Computed values

NaCrTe$_2$ [Fd$\bar{3}$m] / r²SCAN+rVV10 / shear modulus 28 GPa / Young's modulus 70 GPa
Sr2AlO4 [I4/mmm] / DFT (r2SCAN) / shear modulus 64 GPa / Young's modulus 164 GPa
Hf$_4$In$_2$BN [P$\bar{3}$m1] / DFT (r2SCAN) / shear modulus 87.4 GPa / Young's modulus 214 GPa / Poisson ratio 0.22 / density 11.3 g/cm³ / hydrostatic bulk modulus 130 GPa / universal anisotropy index 0.00
La$_2$NiPdGe$_4$ [Amm2] / DFT (r2SCAN) / shear modulus 47.3 GPa / Young's modulus 122 GPa / Poisson ratio 0.29 / density 7.53 g/cm³ / hydrostatic bulk modulus 97.8 GPa / universal anisotropy index 0.21
Mg$_3$Au$_8$ [C2/m] / DFT (r2SCAN) / shear modulus 34.6 GPa / Young's modulus 95.0 GPa / Poisson ratio 0.37 / density 14.4 g/cm³ / hydrostatic bulk modulus 123 GPa / universal anisotropy index 0.62
RhSn [Pnma] / DFT (r2SCAN) / shear modulus 48.7 GPa / Young's modulus 130 GPa / Poisson ratio 0.33 / density 9.81 g/cm³ / hydrostatic bulk modulus 123 GPa / universal anisotropy index 2.2
MgMnP$_2$O$_7$ [P$\bar{1}$] / r²SCAN+U / shear modulus 32.0 GPa / Young's modulus 78.4 GPa / Poisson ratio 0.22 / density 3.34 g/cm³ / hydrostatic bulk modulus 19.2 GPa / universal anisotropy index 13
ordered ScSe$_{0.2}$S$_{0.8}$ [Immm] / DFT (r2SCAN) / shear modulus 56.4 GPa / Young's modulus 143 GPa / Poisson ratio 0.27 / density 3.94 g/cm³ / hydrostatic bulk modulus 102 GPa / universal anisotropy index 1.5
Li$_2$CuAl$_4$Si$_2$ [I4/mmm] / DFT (r2SCAN) / shear modulus 37.3 GPa / Young's modulus 92.9 GPa
Ca$_2$CuGa$_7$ [P4mm] / DFT (r2SCAN) / shear modulus 35.6 GPa / Young's modulus 91.0 GPa / Poisson ratio 0.28 / density 5.55 g/cm³ / hydrostatic bulk modulus 67.9 GPa / universal anisotropy index 0.16
Pd$_6$Au$_5$Sb [Immm] / DFT (r2SCAN) / shear modulus 38.9 GPa / Young's modulus 108 GPa / Poisson ratio 0.39 / density 14.6 g/cm³ / hydrostatic bulk modulus 156 GPa / universal anisotropy index 2.3
Hf$_4$Fe$_3$Ir [Pmmm] / DFT (r2SCAN) / shear modulus 77.7 GPa / Young's modulus 203 GPa / Poisson ratio 0.30 / density 13.9 g/cm³ / hydrostatic bulk modulus 172 GPa / universal anisotropy index 0.11
CdZnSb2 [Pca21] / DFT (r2SCAN) / shear modulus 24 GPa / Young's modulus 62 GPa
AgVTe$_4$ [C2/m] / r²SCAN+rVV10 / shear modulus 19.9 GPa / Young's modulus 50.1 GPa / Poisson ratio 0.26 / density 6.71 g/cm³ / hydrostatic bulk modulus 34.5 GPa / universal anisotropy index 0.60
ZnMn3O10 [P1] / r²SCAN+U+rVV10 / shear modulus 26.8 GPa / Young's modulus 66.5 GPa / Poisson ratio 0.24 / density 3.64 g/cm³ / hydrostatic bulk modulus 21.2 GPa / universal anisotropy index 23
La$_3$Mg$_2$In [P4/mmm] / DFT (r2SCAN) / shear modulus 18.3 GPa / Young's modulus 46.9 GPa / Poisson ratio 0.28 / density 5.11 g/cm³ / hydrostatic bulk modulus 35.0 GPa / universal anisotropy index 3.8
CsPaO$_3$ [Pm$\bar{3}$m] / DFT (r2SCAN) / shear modulus 73 GPa / Young's modulus 187 GPa
MgZr$_5$Co$_6$ [Immm] / DFT (r2SCAN) / shear modulus 73.3 GPa / Young's modulus 185 GPa / Poisson ratio 0.26 / density 7.19 g/cm³ / hydrostatic bulk modulus 129 GPa / universal anisotropy index 0.01
SrGaSn [P3m1] / DFT (r2SCAN) / shear modulus 31.5 GPa / Young's modulus 75.9 GPa / Poisson ratio 0.21 / density 5.30 g/cm³ / hydrostatic bulk modulus 41.1 GPa / universal anisotropy index 0.62
C$_{10}$H$_{11}$ClO$_2$ [P$\bar{1}$] / r²SCAN+rVV10 / shear modulus 5.6 GPa / Young's modulus 14.8 GPa / Poisson ratio 0.31 / density 1.50 g/cm³ / hydrostatic bulk modulus 11.8 GPa / universal anisotropy index 3.9
Fe$_4$Ti$_2$O$_9$ [P1] / r²SCAN+U / shear modulus 72 GPa / Young's modulus 192 GPa
La$_2$GaSb$_4$ [P$\bar{4}$m2] / r²SCAN+rVV10 / shear modulus 30.9 GPa / Young's modulus 78.9 GPa / Poisson ratio 0.28 / density 6.82 g/cm³ / hydrostatic bulk modulus 57.0 GPa / universal anisotropy index 0.91
Fe$_6$Al$_2$B [P$\bar{6}$2m] / DFT (r2SCAN) / shear modulus 73.8 GPa / Young's modulus 191 GPa / Poisson ratio 0.29 / density 6.40 g/cm³ / hydrostatic bulk modulus 153 GPa / universal anisotropy index 0.30
CdIn$_4$Sb$_4$Se [R3m] / r²SCAN+rVV10 / shear modulus 20.8 GPa / Young's modulus 54.3 GPa / Poisson ratio 0.31 / density 5.64 g/cm³ / hydrostatic bulk modulus 46.5 GPa / universal anisotropy index 0.71